Computed values

- Mn-Nb-Zn compound MnNbZn6 (P4/mmm): WC (remark: another spin order may be lower) total magnetization per formula unit 2.14 μB
- lithium scandium plutonium oxide Li2ScPuO6 (R3): r2SCAN+U total magnetization per formula unit 0.00 μB